DFT results

1. Zn3TeSe2 [#9]: r²SCAN (remark: signs depend on the cell's orientation) second-harmonic coefficient (d33) -35.1 pm/V, second-harmonic coefficient (d12) -25.0 pm/V, second-harmonic coefficient (d11) 24.3 pm/V, second-harmonic coefficient (d32) 17.7 pm/V, second-harmonic coefficient (d31) 17.3 pm/V, second-harmonic coefficient (d13) -0.04 pm/V
2. Y8Te4SeS3 [#166]: r2SCAN+rVV10 resistivity times mean free path along worst axis 108 ×10⁻¹⁶ Ω m²
3. Ga2HgPtBa [#119]: PBEsol density of states within about 0.2 eV of the Fermi level 0.622 states/eV per atom
4. ordered Ba0.5Ca0.5 [#129]: r²SCAN electrons per atom (filled shells, Ba 5p) 6.0, band centre from the Fermi level (filled shells, Ba 5p) -14.60 eV
5. LaBiO2I2 [P4mm]: r2SCAN+D4 net magnetic moment 0.0 μB per atom
6. Zn2CaAs2 [#164], interstitial arsenic: r2SCAN with HSE06 band edges unpaired electrons (charge 0) 1, unpaired electrons (charge -1) 0.00
7. diamond cubic Si [Fd-3m], Pt on Si's site, in the growth that favours it most: r2SCAN with HSE06 band edges formation energy with Fermi level in mid gap 1.55 eV
8. Cl [Fmmm], at 2 GPa: SevenNet-0+D3(BJ) (machine-learned potential) (remark: doubtful: it relaxed to a cell whose proportions differ from the given one's by over 8%) lowest optical phonon at the zone centre (negative if imaginary) -81.75 cm⁻¹
9. RuPt9Mg2 [#123]: HSE06 volume 15 Å³ per atom
10. Al3CuMn2 [#123]: r²SCAN states at the Fermi level per eV per atom of its element (Mn 3d) 0.62, states at the Fermi level per eV per atom of its element (Cu 3d) 0.046, states at the Fermi level per eV per atom of its element (Al 3p) 0.18
11. RaLi3Sb2 [#12]: r2SCAN+rVV10 shifted to the HSE06 gap refractive index at long wavelengths 3.10, electronic permittivity 9.60, refractive index at 589 nm 3.51, birefringence at long wavelengths 0.302, birefringence at 589 nm 0.342, onset of direct absorption at 1 per μm 1.15 eV
12. ScCuAg [P4/mmm]: r²SCAN states at the Fermi level per eV per atom of its element (Sc 3d) 0.55, states at the Fermi level per eV per atom of its element (Cu 3d) 0.036, states at the Fermi level per eV per atom of its element (Ag 4d) 0.024
13. Sr4PSbICl [P-1], P-1 order: SG4 computed band gap 1.3 eV
14. Hg2MgS3 [#36], iron incorporated on the magnesium sublattice: r2SCAN+rVV10 with HSE06 band edges (remark: further charges may be stable) unpaired electrons (charge +1) 5, unpaired electrons (charge 0) 4
15. Ti3NiPt2 [#160]: HSE06 computed band gap 0.0 eV
16. HfTmF7 [#4]: r²SCAN mean Bader charge (Tm) 2.42 e, mean Bader charge (Hf) 2.94 e, mean Bader charge (F) -0.77 e
17. Y3O4 [C2/c]: r²SCAN volume 16 Å³ per atom
18. Ti3HfC2N2 [#139]: HSE06 computed band gap 0.0 eV
19. RhAg [Pm-3m]: RPA@PBEsol (remark: doubtful: it includes the strain energy of another functional's geometry) formation energy 0.4 eV per atom
20. orthorhombic V2MoO8(010)/orthorhombic Sb2S3(100): r2SCAN+rVV10 shortest distance across 2.38 Å
21. TaRuSi [P-62m]: r²SCAN field gradient Vzz (Ta) -8.69 ×10²¹ V/m², field gradient's asymmetry (Ta) 0.41, quadrupole coupling size (Ta) 666 MHz, highest NQR line (Ta) 140 MHz, field gradient Vzz (Ru) -2.81 ×10²¹ V/m², field gradient's asymmetry (Ru) 0.29
22. Ti16Hf16BC31 [#123], NSP calculation: r²SCAN computed band gap 0.0 eV
23. Cd5OS4 [#119], nitrogen incorporated on the oxygen sublattice: r2SCAN with HSE06 band edges zero phonon line (hole capture at charge -1) 1.58 eV, relaxation energy (hole capture at charge -1) 0.45 eV, mean phonon energy (hole capture at charge -1) 25 meV, lower bound on the Huang Rhys factor (hole capture at charge -1) 17.9, classical barrier to nonradiative capture (hole capture at charge -1) 0.72 eV, emission peak if radiative (hole capture at charge -1) 1.14 eV
24. Bi2Ba4O [#107], mobile holes (h⁺): r2SCAN + spin-orbit coupling (remark: The undoped crystal's own electrons and holes change the coefficient by 10 μV/K or more up to 10¹⁸ per cm³ at 600 K and up to 10¹⁹ at 900 K, and the second set's often at heavier doping and lower temperature too. Those values hang on the gap, and on giving electrons and holes the same relaxation time. r2SCAN usually makes a gap too narrow. HSE06 gives these bands a gap of 0.49 eV) Seebeck coefficient at 600 K (doping 1e+18 per cm³) 346 μV/K, Seebeck coefficient at 600 K (doping 1e+19 per cm³) 237 μV/K, Seebeck coefficient at 600 K (doping 1e+20 per cm³) 83 μV/K
25. Sn2AuNi2 [#156], pressure: 9 GPa: mBEEF volume 16 Å³ per atom
26. SnAu2Lu [#225]: PBEsol density of states within about 0.4 eV of the Fermi level 0.337 states/eV per atom, highest zone-centre vibration of the computed cell 118.8 cm⁻¹
27. Cd2P2O7 [P-1]: r2SCAN shifted to the HSE06 gap refractive index at long wavelengths 1.72, electronic permittivity 2.95, refractive index at 589 nm 1.73, birefringence at long wavelengths 0.022, birefringence at 589 nm 0.023, Abbe number 63
28. Ni2ZnTeO6 [#58]: r2SCAN+U volume 11 Å³ per atom
29. Al2Ga2W2Si [#12], (31-1) face: r²SCAN work function 4.5 eV
30. Ti(SeO3)2 [P21/c]: DD-r2SCANH with spin-orbit coupling excess of the least direct gap over the band gap by DD-r2SCANH 0.19 eV
31. LiAc2CoO6 [I4/mmm]: HSE06 computed band gap 1.8 eV
32. Nb on Ge(111): r2SCAN with HSE06 band edges electron barrier 0.60 eV, hole barrier 0.05 eV